{"compound": "Ag6 S6 Te1", "space_group": "R-3m", "method": "HSE06", "lowest optical-branch frequency at the BZ center (negative for an imaginary mode) [1/cm]": 26.48}